Within r2SCAN+rVV10 with HSE06 band edges, Ga(010)/monolayer BiOI (remark: this method failed a lab check: a barrier's change between two contacts, against spectra) is found to have a Schottky barrier to the valence band of 2.324 eV.
Within r2SCAN with HSE06 band edges, the crystalline Hf$_3$WN$_4$–a-ZrO$_2$ interface, with 7 O/nm² at the interface (remark: a learned potential made the glass; doubtful) is found to have a Schottky barrier to the valence band of 3.685 eV.
Within r2SCAN+rVV10 with HSE06 band edges, NbSe$_2$/monolayer BiOI (remark: this method failed a lab check: a barrier's change between two contacts, against spectra) is found to have a Schottky barrier to the valence band of 1.178 eV.
the a-P$_{0.8}$In$_{0.2}$O$_{2.3}$/GaN interface was studied in r2SCAN with hybrid band edges (remark: a learned potential made the glass), where its valence band offset (barrier for holes) equals 1.37 eV.
the In$_3$Ca–a-Al$_2$O$_3$ interface was studied in r2SCAN with HSE06 band edges (remark: a learned potential made the glass; doubtful), where its Schottky barrier to the valence band equals 4.922 eV.
the BaNi–a-SiO$_2$ interface was studied in r2SCAN with HSE06 band edges (remark: a learned potential made the glass; doubtful), where its Schottky barrier to the valence band equals 6.441 eV.
the crystalline Hf–a-HfSiO$_4$ interface, with 7 O/nm² at the interface was studied in r2SCAN with HSE06 band edges (remark: a learned potential made the glass; doubtful), where its Schottky barrier to the valence band equals 4.825 eV.
Pd(100)/monolayer BiOCl was studied in r2SCAN+rVV10 with HSE06 band edges (remark: this method failed a lab check: a barrier's change between two contacts, against spectra), where its Schottky barrier to the valence band equals 3.499 eV.
the crystalline Nb$_3$MoC$_4$–a-HfSiO$_4$ interface, with 7 O/nm² at the interface was studied in r2SCAN with HSE06 band edges (remark: a learned potential made the glass; doubtful), where its Schottky barrier to the valence band equals 4.012 eV.
the Nb$_3$Pt–a-HfO$_2$ interface was studied in r2SCAN with HSE06 band edges (remark: a learned potential made the glass; doubtful), where its Schottky barrier to the valence band equals 4.06 eV.
Within r2SCAN with HSE06 band edges, the crystalline PtW–a-Al$_2$O$_3$ interface, with 4.5 O/nm² at the interface (remark: a learned potential made the glass; doubtful) is found to have a Schottky barrier to the valence band of 3.191 eV.
Within r2SCAN with HSE06 band edges, Hf3Zr on amorphous SiO2 (remark: a learned potential made the glass; doubtful) is found to have a Schottky barrier to the valence band of 5.463 eV.
Within r2SCAN+rVV10 with HSE06 band edges, Pd(111)/monolayer PbI$_2$ (remark: the sheet didn't stay whole; this method failed a lab check: a barrier's change between two contacts, against spectra) is found to have a Schottky barrier to the valence band of 1.795 eV.
crystalline MoC on amorphous Al2O3 was studied in r2SCAN with HSE06 band edges (remark: a learned potential made the glass; doubtful), where its Schottky barrier to the valence band equals 4.015 eV.
the crystalline HfAlC$_2$–a-ZrO$_2$ interface was studied in r2SCAN with HSE06 band edges (remark: a learned potential made the glass; doubtful), where its Schottky barrier to the valence band equals 4.285 eV.
crystalline Mo3ZrC4 on amorphous Al2O3 with 2 O/nm² between them was studied in r2SCAN with HSE06 band edges (remark: a learned potential made the glass; doubtful), where its Schottky barrier to the valence band equals 4.229 eV.
Within r2SCAN with HSE06 band edges, the crystalline NbWC$_2$–a-HfO$_2$ interface (remark: a learned potential made the glass; doubtful) is found to have a Schottky barrier to the valence band of 3.86 eV.
Within r2SCAN with hybrid band edges, amorphous Ta0.9Al0.1O2.4 on GaN (remark: a learned potential made the glass) is found to have a valence band offset (barrier for holes) of 1.278 eV.
the crystalline W$_3$AlN$_4$–a-HfO$_2$ interface was studied in r2SCAN with HSE06 band edges (remark: a learned potential made the glass; doubtful), where its Schottky barrier to the valence band equals 3.922 eV.
Within r2SCAN with HSE06 band edges, crystalline Cu on amorphous HfO2 with 7 O/nm² between them (remark: a learned potential made the glass; doubtful) is found to have a Schottky barrier to the valence band of 2.326 eV.
crystalline NiRu on amorphous ZrO2 with 4.5 O/nm² between them was studied in r2SCAN with HSE06 band edges (remark: a learned potential made the glass; doubtful), where its Schottky barrier to the valence band equals 2.816 eV.
Within r2SCAN with HSE06 band edges, the largely disordered HfIr–a-Al$_2$O$_3$ interface (remark: a learned potential made the glass; doubtful) is found to have a Schottky barrier to the valence band of 4.457 eV.
Within r2SCAN with HSE06 band edges, the largely disordered Hf$_3$Ru–a-Al$_2$O$_3$ interface, with 2 O/nm² at the interface (remark: a learned potential made the glass; doubtful) is found to have a Schottky barrier to the valence band of 4.664 eV.
Within r2SCAN with HSE06 band edges, the crystalline Hf$_3$NbC$_4$–a-HfO$_2$ interface (remark: a learned potential made the glass; doubtful) is found to have a Schottky barrier to the valence band of 3.864 eV.
crystalline CuRu on amorphous HfO2 with 4.5 O/nm² between them was studied in r2SCAN with HSE06 band edges (remark: a learned potential made the glass; doubtful), where its Schottky barrier to the valence band equals 2.639 eV.
the HfSi$_3$–a-ZrO$_2$ interface was studied in r2SCAN with HSE06 band edges (remark: a learned potential made the glass; doubtful), where its Schottky barrier to the valence band equals 3.98 eV.
the crystalline W$_3$Rh–a-Al$_2$O$_3$ interface, with 2 O/nm² at the interface was studied in r2SCAN with HSE06 band edges (remark: a learned potential made the glass; doubtful), where its Schottky barrier to the valence band equals 4.175 eV.
Within r2SCAN with HSE06 band edges, the crystalline Ni$_3$Tc–a-HfO$_2$ interface, with 4.5 O/nm² at the interface (remark: a learned potential made the glass; doubtful) is found to have a Schottky barrier to the valence band of 2.946 eV.
the In$_3$La–a-HfO$_2$ interface was studied in r2SCAN with HSE06 band edges (remark: a learned potential made the glass; doubtful), where its Schottky barrier to the valence band equals 4.444 eV.
the crystalline Nb$_3$ZrC$_4$–a-HfSiO$_4$ interface, with 7 O/nm² at the interface was studied in r2SCAN with HSE06 band edges (remark: a learned potential made the glass; doubtful), where its Schottky barrier to the valence band equals 4.187 eV.
amorphous Ca0.6Ta0.4O1.6 on GaN was studied in r2SCAN with hybrid band edges (remark: a learned potential made the glass), where its valence band offset (barrier for holes) equals 1.491 eV.
Within r2SCAN with HSE06 band edges, the largely disordered Hf$_3$Ag–a-ZrO$_2$ interface, with 7 O/nm² at the interface (remark: a learned potential made the glass; doubtful) is found to have a Schottky barrier to the valence band of 4.344 eV.